Task: estimate the r2SCAN+rVV10 with HSE06 band edges result for the hexagonal HfB<sub>2</sub>(10-11)/tetragonal AgLaOS(001) interface (remark: this method failed a lab check: a barrier's change between two metals on one substrate).
Answer: n-type barrier height 1.26 eV and p-type barrier height 1.13 eV